Task: estimate the LDA+SOC result for ZnMgNa2As2 [P-4m2].
Answer: directional harmonic mean hole mass ⟨1/mh*⟩⁻¹ 0.104 m0

Task: estimate the r2SCAN result for ScLu3C2F4 [Cm] (remark: doubtful).
Answer: directional harmonic mean hole mass ⟨1/mh*⟩⁻¹ 1.014 m0

Q: What does r2SCAN give for NiBaO2 [P3121]?
A: The directional harmonic mean hole mass ⟨1/mh*⟩⁻¹ is 1.852 m0, the Hill-averaged shear modulus GH is 34.33 GPa, the E_Hill is 91.80 GPa, the elastic stiffness constant C11 is 132.6 GPa, the elastic stiffness constant C12 is 74.25 GPa and the elastic stiffness constant C13 is 73.11 GPa.

Task: estimate the PBEsol result for CuAu-type GaInP2.
Answer: directional harmonic mean hole mass ⟨1/mh*⟩⁻¹ 0.161 m0

Task: estimate the rVV10 result for CB4Cl6O [R3m] (P = 1 GPa) (remark: doubtful).
Answer: directional harmonic mean hole mass ⟨1/mh*⟩⁻¹ 5.351 m0

Q: What does r²SCAN+D3(BJ) give for BiAlO3 [C2/m] ((001) plane strained biaxially by +2%, remaining dimensions unchanged) (remark: doubtful)?
A: The directional harmonic mean hole mass ⟨1/mh*⟩⁻¹ is 2.140 m0.

Task: estimate the PBEsol result for Zn4MgSe3Te2 [R3m].
Answer: directional harmonic mean hole mass ⟨1/mh*⟩⁻¹ 0.237 m0, Hill-averaged shear modulus GH 22.17 GPa, E_Hill 58.50 GPa, elastic stiffness constant C11 90.68 GPa and elastic stiffness constant C12 38.27 GPa

Task: estimate the HSE06+D3(BJ) result for C2H7N3S2 [P-1] (P = 2 GPa) (remark: doubtful).
Answer: directional harmonic mean hole mass ⟨1/mh*⟩⁻¹ 4.139 m0